First-principles data

| Formula | Symmetry | Theory | Result |
|---|---|---|---|
| PtNiGe2Si2 | R-3m | HISS | volume of the unit cell (hexagonal axes, 18 atoms) 276.1 Å³; volume per atom 15.34 Å³ |
| NiIr2O5 | Pmn2_1 | r2SCAN+U | unit-cell volume 827.2 Å³; number of formula units Z 10 |
| BaV6O11 | P6_3/mmc | revPBE | cell volume V 400.0 Å³; number of formula units Z 2 |
| Zr4Ti2NbN7 | R-3m | PBE | unit-cell volume (hexagonal axes, 42 atoms) 471.4 Å³ |
| CaNi4Zn | F-43m | r²SCAN | cell volume (24 atoms) 321.1 Å³ |
| CaSb2SnO6 | R3 | PBEsol | conventional cell volume (hexagonal axes) 470.6 Å³; number of atoms in the cell 30; volume per atom 15.69 Å³ |
| Hf3TiO8 | I-42m | MACE-MPA-0 (machine-learned potential) | cell volume V 265.3 Å³; number of formula units Z 2 |
| CrIrSi2 | P21/m | r²SCAN | cell volume 109.8 Å³; number of formula units Z 2; volume per atom 13.72 Å³ |
| NbTi3C2 | Pm | PBEsol | unit cell volume 78.50 Å³; number of atoms in the cell 6 |
| Ag2In | Cmcm | HSE06 | unit cell volume (Z = 4) 231.1 Å³ |
| Pt7Au2 | P-31m | r2SCAN+rVV10 | conventional cell volume (Z = 1) 139.8 Å³; volume per atom 15.53 Å³ |
| In3BN4 | P3m1 | PBE | unit cell volume 108.5 Å³; number of atoms in the cell 8 |